hexagonal H$_{2}$I$_{3}$Ti (space group P6$_{3}$/mmc, #194) by r2SCAN+U+rVV10 shifted to the HSE06 gap => refractive index at long wavelengths 2.10, electronic permittivity 4.39, refractive index at 589 nm 2.29, birefringence at long wavelengths 0.142, birefringence at 589 nm 0.198, onset of direct absorption at 1 per μm 2.30 eV
rhombohedral ordered PbGe$_{0.6}$Si$_{0.4}$ (space group R3m, #160) by AM05 => density of states within about 0.2 eV of the Fermi level 0.408 states/eV per atom
a-HfO$_{2}$ with a Zr$_{3}$Ba metal gate by r2SCAN (remark: a learned potential made the glass; this method failed a lab check: effective work function on HfO₂) => effective work function 3.334 eV
orthorhombic Mn$_{6}$PtRh$_{5}$ (space group Cmmm, #65) by r2SCAN => plasma frequency 3.44 eV, rms Fermi velocity 3.69 ×10⁵ m/s, resistivity times mean free path 17.2 ×10⁻¹⁶ Ω m², lowest plasma frequency 2.28 eV, highest plasma frequency 4.04 eV, resistivity times mean free path along best axis 12.2 ×10⁻¹⁶ Ω m²
Sr2Ag3Ga2 (space group Cmcm) by r2SCAN => interband ε2 (3 eV) 7.6, interband ε2 (5 eV) 3.5
triclinic NiO$_{7}$P$_{2}$Zn (space group P$\bar{1}$, #2) by r2SCAN+U => mean Bader basin volume (Zn) 9.1 Å³, mean Bader basin volume (Ni) 10.1 Å³, mean Bader basin volume (P) 2.7 Å³, mean Bader basin volume (O) 13.6 Å³
Pd2PtCu (space group Cmmm) by r2SCAN => permittivity at 633 nm (ε1) -16, permittivity at 633 nm (ε2) 17
MgHg2Te3 (space group Imm2) by Meep, on r2SCAN with the gap of HSE06 => wire-grid extinction ratio at 248 nm 23.4 dB, wire-grid transmittance at 248 nm 50 %